r2SCAN meta-GGA run on CsLiCa2Tc2O10 (P4/nmm) finished: magnetic moment = 0.00 μB per formula unit